First-principles data

formula & space group & functional & result \\
\hline
TaIr3Ga2 & P4/mmm & r²SCAN & field gradient's asymmetry (Ta) 0.00; field gradient Vzz (Ga) -1.12 ×10²¹ V/m²; field gradient's asymmetry (Ga) 0.00 \\
AuTa4C2S & #187 & r²SCAN & field gradient's asymmetry (C) 0.00; field gradient Vzz (S) 4.78 ×10²¹ V/m²; field gradient's asymmetry (S) 0.00; quadrupole coupling size (S) 8.02 MHz; highest NQR line (S) 4.01 MHz \\
Au2AgCuZr2Mg2 & #115 & r²SCAN & field gradient's asymmetry (Cu) 0.00; quadrupole coupling size (Cu) 0.265 MHz; highest NQR line (Cu) 0.132 MHz; field gradient Vzz (Ag) 0.21 ×10²¹ V/m²; field gradient's asymmetry (Ag) 0.00 \\
CuTiBaAs2 & #119 & r²SCAN & field gradient's asymmetry (Cu) 0.00; quadrupole coupling size (Cu) 7.97 MHz; highest NQR line (Cu) 3.98 MHz; field gradient Vzz (As) 10.2 ×10²¹ V/m²; field gradient's asymmetry (As) 0.80; quadrupole coupling size (As) 76.5 MHz \\
Ga12BaGe4 & #204 & r²SCAN & field gradient's asymmetry (Ge) 0.00; quadrupole coupling size (Ge) 7.16 MHz; highest NQR line (Ge) 1.19 MHz \\
Ni2SbSe2 & #194 & r²SCAN+rVV10 & field gradient's asymmetry (Se) 0.00 \\
In5Ir9B4 & #189 & r²SCAN & field gradient's asymmetry (B) 0.00 \\
Hf2AuC & P63/mmc & r²SCAN & field gradient's asymmetry (Hf) 0.00; field gradient's asymmetry (C) 0.00 \\
Ca3SrCs4Br12 & #229 & r²SCAN+rVV10 & field gradient's asymmetry (Ca) 0.00; quadrupole coupling size (Ca) 0.838 MHz; highest NQR line (Ca) 0.180 MHz \\
Ag2MgAsSe4 & I-4 & r²SCAN+rVV10 & field gradient's asymmetry (Se) 0.08 \\
DyAu2Si2 & I4/mmm & r²SCAN & field gradient's asymmetry (Si) 0.00 \\
Pt4FeMg3 & #123 & r²SCAN & field gradient's asymmetry (Fe) 0.00 \\
AuPd3Sb6Te2 & #148 & r²SCAN & field gradient's asymmetry (Pd) 0.99; quadrupole coupling size (Pd) 41.7 MHz; highest NQR line (Pd) 11.1 MHz; field gradient Vzz (Sb) 6.03 ×10²¹ V/m²; field gradient's asymmetry (Sb) 0.95 \\
BaMgAg3 & P63/mmc & r²SCAN & field gradient's asymmetry (Ag) 0.07 \\